Crystal; Symmetry; Case; Theory; Electronic heat capacity coefficient γ [mJ/(mol K²)]
Mn3Rh; -; (111) thin film, about 8 Å thick, with Fe for the outermost Mn; PBEsol+DMFT; 52.64
RhAsTe; No. 31; -; PBEsol+DMFT; 0.795
HfZrVN3; No. 186; -; PBEsol+DMFT; 3.924
Fe5InAl4; No. 123; -; PBEsol+DMFT; 101.3
NiZn3; No. 139; -; PBEsol+DMFT; 2.792
Ti2TaSi6; No. 21; -; PBEsol+DMFT; 6.831
MoNi7; No. 225; -4.5% biaxial strain in the (001) plane; PBEsol+DMFT; 30.680
Co2Cu2Al(001) slab; No. 139; 21.3 Å film; PBEsol+DMFT; 29.410